DFT results

ZrO5Se [C2/c]
functional: r2SCAN
electrons per atom (filled shells, Zr 4d): 1.7
band centre from the valence band top (filled shells, Zr 4d): -3.35 eV
electrons per atom (filled shells, Se 4p): 1.4
band centre from the valence band top (filled shells, Se 4p): -6.90 eV
electrons per atom (filled shells, O 2p): 4.9
band centre from the valence band top (filled shells, O 2p): -3.15 eV

GeSb [C2/m], for T = 300 K
functional: r2SCAN+rVV10
median speed (heat carriers along the best direction): 1.5 km/s
median lifetime (heat carriers along the best direction): 33 ps

silver gallium selenide (AgGaSe2) [P-4m2], +2.4% uniaxial deformation along [110]
functional: PBEsol
lowest optical phonon at the zone centre (negative if imaginary): 39.53 cm⁻¹
mean lattice thermal conductivity at 300 K: 1.832 W/(m K)
lattice thermal conductivity across the c axis at 300 K: 2.060 W/(m K)
lattice thermal conductivity along the c axis at 300 K: 1.375 W/(m K)
mean lattice thermal conductivity at 300 K with a single isotope of each element: 1.841 W/(m K)
experiment: unstrained AgGaSe2 (I-42d): thermal conductivity = 1.1 W/(m K) (single crystal, in the basal plane), thermal conductivity = 1 W/(m K) (single crystal, along c); unstrained AgGaSe2 (chalcopyrite, I-42d): thermal conductivity = 0.011 W/(cm K) (single crystal)

Mn2CoGa intermetallic [F-43m]
functional: PBEsol
remark: doubtful
density of states within about 0.4 eV of the Fermi level: 0.522 states/eV per atom
spin polarisation near the Fermi level: 54.78 %
largest spin moment on one atom: 2.545 μB

MnIr5Ga4 [P4/mmm]
functional: r2SCAN
log moment slope with log volume: 0.33
hydrostatic bulk modulus: 238 GPa

a-Si–N–O (42 at.% Si, 53 at.% N and 5 at.% O, density 2.909 g/cm³)
functional: r2SCAN+rVV10
remark: a learned potential made the glass; this method failed its lab check; its conductivities tend to be low
Allen-Feldman thermal conductivity at 300 K: 1.38 W/(m K)
thermal diffusivity at 300 K: 0.673 mm²/s

scandium ruthenium telluride (Sc7Ru2Te2) [Imm2]
functional: r2SCAN
magnetic moment: 0.00 μB/atom

BaIn6Sn2 intermetallic [P4/mmm]
functional: optPBE-vdW
volume: 31.3 Å³/atom

Ba3Mn2RuO9 [Cm]
functional: r2SCAN+U
formation energy: -2.39 eV/atom

protactinium cobalt carbide (PaCoC) [P42/mmc]
functional: r2SCAN
formation energy: -0.24 eV/atom

chromium tantalum molybdenum oxide (CrTaMoO6) [C2/c]
functional: r2SCAN+U
sizes of spin moments (with spin-orbit coupling, Cr): 2.43 μB
sizes of spin moments (with spin-orbit coupling, Mo): 1.20 μB
net spin moment (with spin-orbit coupling): 5.00 μB per formula unit

InGeBi [Cm]
functional: HISS
computed band gap: 0.00 eV